First-principles data

* BaTaF7 [Pa-3]: DFT (r2SCAN) static relative permittivity 10.0
* Y2CuGa5 [I4mm]: DFT (r2SCAN) ρλ along the worst axis 28.3 ×10⁻¹⁶ Ω m²